Within r2SCAN+rVV10, C7H12N2O6 (space group P21) is found to have an electron mass (along a) of 1.1 m_e and an electron mass (along b) of 1.6 m_e.
amorphous HfO2-SiO2-Al2O3 (molar ratio 78.8:17.6:3.6) was studied in r2SCAN+rVV10 (remark: a learned potential made the glass), where its electronic dielectric constant equals 3.86 and its static dielectric constant equals 16.0.
Within r²SCAN, MgCd4O5 (magnesium cadmium oxide) (space group I-4) is found to have a mean Bader basin volume (Mg) of 5.2 Å³, a mean Bader basin volume (Cd) of 17.4 Å³ and a mean Bader basin volume (O) of 15.6 Å³.
Within r2SCAN+rVV10, AgMnTe2 (silver manganese telluride) (space group Ibam) is found to have a theoretical layer band gap of 0.00 eV and a theoretical layer gap of one spin of 1.45 eV.